| formula | space group | lab value | functional | result |
|---|---|---|---|---|
| KRuO3 | Pm-3m | - | PBEsol+DMFT | electronic heat capacity coefficient γ 13.670 mJ/(mol K²) |
| antifluorite disodium oxide (Na2O) | - | heat capacity 69.1 J/(mol K) (298 K), standard entropy 75.06 J/(mol K) (298.15 K) | PBEsol | mean linear thermal expansion coefficient at 300 K 26.56 10⁻⁶/K; mean Grüneisen parameter at 300 K 1.476; heat capacity at constant pressure at 300 K 69.21 J/(mol K); entropy at 298.15 K 74.85 J/(mol K) |
| Ti7HfN8 | No. 225 | - | r2SCAN | vibrational entropy (50 K) 6 J/(mol K); vibrational entropy (100 K) 45 J/(mol K); vibrational entropy (200 K) 157 J/(mol K); vibrational entropy (298 K) 262 J/(mol K); vibrational entropy (600 K) 499 J/(mol K); vibrational entropy (1000 K) 693 J/(mol K) |
| AlGa3P2Sb2 | No. 35 | - | r2SCAN | lowest optical phonon at the zone centre (negative if imaginary) 67.89 cm⁻¹; mean linear thermal expansion coefficient at 300 K 5.435 10⁻⁶/K; mean Grüneisen parameter at 300 K 0.716; heat capacity at constant pressure at 300 K 181.76 J/(mol K); entropy at 298.15 K 246.00 J/(mol K) |
| Y3BiSb2 | Immm | - | r²SCAN+rVV10 | energy above hull 1 meV/atom; cohesive energy 4.84 eV/atom; states at Fermi level 0.11 per eV per atom; unenhanced Sommerfeld coefficient 1.62 mJ/(mol K²); density 6.62 g/cm³; formation energy with spin-orbit coupling -1.312 eV/atom |
| Ga9Pd3Sr | No. 12 | - | r2SCAN | energy above hull 111 meV/atom; cohesive energy 3.45 eV/atom; states at Fermi level 0.27 per eV per atom; unenhanced Sommerfeld coefficient 8.3 mJ/(mol K²); density 7.72 g/cm³ |
| AlMgC | No. 166 | - | r²SCAN+rVV10 | energy above hull 84 meV/atom; cohesive energy 4.50 eV/atom; states at Fermi level 0.07 per eV per atom; unenhanced Sommerfeld coefficient 0.51 mJ/(mol K²); density 2.57 g/cm³ |
| PtLa2O4 | No. 64 | - | r2SCAN | vibrational entropy (50 K) 16.8 J/(mol K); vibrational entropy (100 K) 53.2 J/(mol K); vibrational entropy (200 K) 121.8 J/(mol K); vibrational entropy (298 K) 176.4 J/(mol K); vibrational entropy (600 K) 287.0 J/(mol K); vibrational entropy (1000 K) 373.1 J/(mol K) |